Compound; Symmetry; Case; Functional; Remark; Magnetic moment [μ_B/atom]; measured
Cu3ZnGa3; R-3m; -; DFT (r2SCAN); -; 0.0; -
Cu2TlNaF8; I422, No. 97; -; r2SCAN+U; -; 0.0; -
ScTlSe2; R-3m, No. 166; -; hybrid DFT (HSE06); -; 0.0; -
EuLiGe2; Pnma, No. 62; -; DFT (r2SCAN); -; 0.0; -
TaIr; Pmma; -; DFT (r2SCAN); -; 0.0; -
Sr2FeO3; Immm; -; hybrid DFT (HSE06); -; 0.7; -
Ru2AgKO8; C2/m, No. 12; -; DFT (r2SCAN); -; 0.2; -
Ga2ScY; Amm2, No. 38; -; DFT (r2SCAN); -; 0.1; -
Lu2Sm4O9; C2/m, No. 12; -; r2SCANh; 4f moments left out; 0.0; -
IrYLaO5; C2/m, No. 12; -; hybrid DFT (HSE06); the magnetic order is undecided; 0.0; -
CuYCsTe3; Cmcm, No. 63; -; optB86b-vdW; -; 0.0; -
Ni; Fm-3m; -; DFT-LDA; -; 0.6; saturation moment per atom 0.604 μB (extrapolated to 0 K)
K2MnI2Br2; C2/m; -; r2SCAN+U+rVV10; -; 0.0; -
pyrochlore V2Lu2O7; -; -; r2SCAN+U; -; 0.2; saturation moment per atom 0.169 μB (pyrochlore, 4.2 K)
CdI2-type vanadium(II) chloride; P-3m1, No. 164; -; PBE+U; in its own antiferromagnetic order; 0.0; -
Mg2Fe3Sb; R-3m; -; DFT (r2SCAN); -; 0.0; -
TiCu2Se3; C2/m, No. 12; -; DFT (r2SCAN); -; 0.0; -
CuMnLaGe2; I-4m2, No. 119; -; DFT (r2SCAN); -; 0.8; -
IrFe6Si; R-3m, No. 166; -; WC; -; 1.8; -
CeCaN2; R-3m, No. 166; -; DFT (r2SCAN); -; 0.0; -
Ba3SiO; Pnma; -; hybrid DFT (HSE06); -; 0.0; -
ZrAu4O4; C2/c, No. 15; -; DFT (r2SCAN); -; 0.0; -
Fe4Co4CaSr7O24; R3m, No. 160; -; r2SCAN+U; -; 0.7; -
InIrCoTi; F-43m, No. 216; -; DFT (r2SCAN); -; 0.0; -
Cu2V3P6TeO24; P1, No. 1; -; r2SCAN+U; -; 0.1; -
Pt6Ni5Ti; Cmmm, No. 65; -; DFT (r2SCAN); -; 0.4; -
V3SiC2; P63/mmc; -; DFT (r2SCAN); -; 0.0; -
Mn2IrCo2PdGa2; P-4m2; at 4 GPa; optB86b-vdW; -; 1.1; -
NbZr2SrN5; Pnma, No. 62; -; DFT (r2SCAN); -; 0.0; -
BaTeF6; P21, No. 4; -; r2SCAN+rVV10; -; 0.0; -
1T-germanium ditelluride; P-3m1, No. 164; -; r2SCAN+D4; -; 0.0; -
Co10NbTa; C2/m, No. 12; -; PBEsol+SOC; -; 0.8; -